crystal & symmetry & system & theory & remark & result \\
\hline
Mo5 Nb1 & Cmmm & on the lattice of VMo5 & r2SCAN meta-GGA & - & resistivity at 300 K 4.8 μΩ cm \\
Al2 Ir1 O6 & P42/mnm & substitutional mercury on the aluminum site, 1 in 8 & OFR2 & - & density of states within about 0.4 eV of the Fermi level 0.437 states/eV per atom \\
Al3 Co2 Mn1 & P4/mmm & - & PET-OMat-S (machine-learned potential) & - & bulk modulus 158 GPa \\
Ag1 S2 Sc1 & R-3m & - & HSE06 hybrid DFT & - & calculated band gap 2.45 eV \\
B3 beryllium selenide & - & - & PET-OMAD-S (machine-learned potential) & - & volume 16.9 Å³/atom \\
Cu1 Sb1 Sr1 & P-6m2 & - & r2SCAN+rVV10 & - & width of hyperbolic range 0.11 eV; mean interband ε2 from 800 to 2500 nm 0.31 \\
Cmcm Ta3N5(001) on C2/m As2Te3(100) & - & - & r2SCAN+rVV10 with HSE06 band edges & - & valence offset (film less substrate) -0.27 eV; conduction offset (film less substrate) 1.30 eV \\
Au7 Ga3 Sn1 & C2/m & - & r2SCAN meta-GGA & - & unscreened plasma energy of free electrons 5.58 eV; least unscreened plasma energy over polarisations 5.01 eV; lowest plasmon 10.60 eV; plasmonic quality −ε1/ε2 at 633 nm 0.50; sunlight absorbed by an opaque piece 29 %; daylight through a 10 nm film 18 % \\
Ag1 F8 Ge1 H2 & P-1 & - & r2SCAN+rVV10 & - & electron density of states mass 12 m_e; effective density of conduction states at 300 K 1.1e+21 per cm³; distance to the next conduction band of its spin 4.10 eV; hole mass 12 m_e; hole density of states mass 9.5 m_e; effective density of valence states at 300 K 7.3e+20 per cm³ \\
BaInVF6 & P3m1 & - & r2SCAN+U & - & site moments (V) 1.53 μB \\
Ag2 As1 Au1 Te4 & P2/m & - & r2SCAN+rVV10 & - & width of hyperbolic range 0.00 eV; mean interband ε2 from 800 to 2500 nm 45 \\
Er3 Na3 Te8 Th1 & R-3m & - & HSE06 hybrid DFT & 4f levels left out & calculated least direct gap 1.77 eV; calculated band gap with spin-orbit coupling 1.46 eV; calculated least direct gap with spin-orbit coupling 1.46 eV \\
MgSn2O3 & Pnma & - & r2SCAN shifted to the HSE06 gap & - & refractive index at long wavelengths 2.52; electronic permittivity 6.34; refractive index at 589 nm 3.05; birefringence at long wavelengths 0.411; birefringence at 589 nm 1.245; onset of direct absorption at 1 per μm 2.03 eV \\
Co3Pd5 & P4/mmm & - & r2SCAN meta-GGA & - & interband ε2 (0.5 eV) 77; interband ε2 (0.75 eV) 44; interband ε2 (1 eV) 33; interband ε2 (1.25 eV) 35; interband ε2 (1.5 eV) 30; interband ε2 (2 eV) 21 \\
chalcopyrite BeSnP2 & - & phosphorus self-interstitial, in the growth that favours it most & r2SCAN with HSE06 band edges & - & formation energy with Fermi level in mid gap 3.06 eV \\
alpha-Na2S2 & P-62m & - & HSE06 + SOC & - & undoped carriers of each sign (900 K) 1.2e+15 per cm³ \\
As2 Pt1 Si3 & P1 & - & HSE06 + SOC & - & undoped conductivity over relaxation time (600 K) 0.0036 ×10¹⁸ per Ω m s; undoped conductivity over relaxation time (900 K) 0.094 ×10¹⁸ per Ω m s \\
Ge1 Li1 Ni1 O4 & Imma & - & r2SCAN+U & - & mean spins with what they induce (Ni) 1 μB \\
quartz (silicon(IV) oxide) & P3221 & fluorine–magnesium defect pair (F_i–Mg_Si) & HSE06 hybrid DFT & Mg_Si–F_i(0) can rearrange into a lower defect; Mg_Si–F_i(-1) can rearrange into a lower defect; Mg_Si–F_i can rearrange into a lower defect & transition level above valence band (0/-1) 1.93 eV; transition level below conduction band (0/-1) 5.85 eV \\
Ag1 Au2 Bi2 & P4/mbm & - & r2SCAN meta-GGA & - & electrons per atom (filled shells, Ag 4d) 9.9; band centre from the Fermi level (filled shells, Ag 4d) -4.55 eV; electrons per atom (filled shells, Au 5d) 9.7; band centre from the Fermi level (filled shells, Au 5d) -4.72 eV; electrons per atom (filled shells, Bi 6s) 2.0; band centre from the Fermi level (filled shells, Bi 6s) -11.02 eV \\
Mg3CrRh4 & P4/mmm & - & r2SCAN meta-GGA & - & plasma frequency 4.82 eV; rms Fermi velocity 5.54 ×10⁵ m/s; resistivity times mean free path 12.2 ×10⁻¹⁶ Ω m²; lowest plasma frequency 4.76 eV; highest plasma frequency 4.94 eV; resistivity times mean free path along best axis 11.5 ×10⁻¹⁶ Ω m² \\
ordered Ba1.5Sr0.5GeO3 & P-3m1 & on the lattice of Ba3SrSn2O6 & HSE06 hybrid DFT & - & calculated smallest direct gap 3.259 eV \\
Rh1 Ta1 Te4 & Pmn21 & - & HSE06 hybrid DFT & - & calculated band gap with spin-orbit coupling 0.00 eV \\
GeIrTe & P21/c & - & r2SCAN meta-GGA & - & mean phonon frequency (Ge) 202 cm-1; mean phonon frequency (Ir) 146 cm-1; mean phonon frequency (Te) 154 cm-1 \\
BrI & Cmcm & -2% biaxial strain in the (001) plane & HSE06+D3 & - & volume 40.9 Å³/atom \\
Br4 Hg1 Na4 & I4/m & - & r2SCAN+rVV10 & - & mean Bader basin volume (Na) 9.6 Å³; mean Bader basin volume (Hg) 49.1 Å³; mean Bader basin volume (Br) 44.3 Å³ \\
Cd1 Pd1 Sb1 & F-43m & - & the relaxation of a second structure type (r2SCAN) & - & calculated change of the functional's gap to the ZrBeSi-type form 0.00 eV; change of volume to the ZrBeSi-type form -7.1 % \\
thorium(IV) selenite & P21/c & - & r2SCAN meta-GGA & - & bulk modulus 42 GPa \\
Ag1 Pd1 Sc1 & Cmcm & - & BLYP & - & volume 18.8 Å³/atom \\
K2 O6 Te1 Ti1 & R3 & - & HSE06 hybrid DFT & - & calculated least direct gap 4.17 eV; calculated band gap with spin-orbit coupling 4.13 eV; calculated least direct gap with spin-orbit coupling 4.17 eV \\
Hf1 Se6 Ti2 & P-31m & sheet, 1 layer & HSE06+D3(BJ) & - & calculated smallest direct gap 0.991 eV \\
Re4 Si2 Th1 & Pnnm & - & r2SCAN meta-GGA & - & electrons per atom (filled shells, Si 3p) 2.8; band centre from the Fermi level (filled shells, Si 3p) -3.91 eV \\